Computed values

r2SCAN+rVV10 run on cubic NiSi2(110)/cubic Ca2Ta2O7(110) interface finished: minimum distance across the interface d_min = 1.72 angstrom, interface dipole = 0.803 eV